| compound | space group | theory | result |
|---|---|---|---|
| Ca3La2N4 | Cm, #8 | r²SCAN | volume 19 A^3/atom |
| MgNi2Ga | P4/mmm, #123 | r²SCAN | density 6.837 g/cm³; mean nearest-neighbour distance 2.508 Å |